Simulation summary

CaRh2O4 in Pnma was studied in r²SCAN, where its magnetic moment equals 0.00 μB/formula unit.

Within r²SCAN, Mn$_{3}$Pt$_{5}$Zn$_{2}$ in P4/m is found to have a magnetic moment of 0.00 μB/formula unit.